Computed values

Formula	Symmetry	Theory	Mean Bader charge on magnesium atoms [e]	Mean Bader charge on nickel atoms [e]	Mean Bader charge on indium atoms [e]
In11Ni4Mg9	Cmmm	DFT-r2SCAN	1.49	-0.84	-0.91